Calculated properties

Within r2SCAN+rVV10, Al1 As1 In2 Se3 in Cm (T/K = 300) is found to have a Λ_median of heat-carrying phonons of 45 nm, a median vg of heat-carrying phonons of 1.7 km/s and a median τph (heat carriers) of 28 ps. Within DFT-r2SCAN, La3BeScS7 in P63 (at 600 K) is found to have a Λ_median of heat-carrying phonons of 17 nm, a median vg of heat-carrying phonons of 2.4 km/s and a median τph (heat carriers) of 6.3 ps. BaSi2O5 in Pnma (at 300 K) was studied in DFT-r2SCAN, where its Λ_median of heat-carrying phonons equals 4.1 nm, its median vg of heat-carrying phonons equals 2.4 km/s and its median τph (heat carriers) equals 2.3 ps. Ta2Co in I4/mcm (at 600 K) was studied in DFT-r2SCAN, where its Λ_median of heat-carrying phonons equals 17 nm, its median vg of heat-carrying phonons equals 2.3 km/s and its median τph (heat carriers) equals 8.9 ps.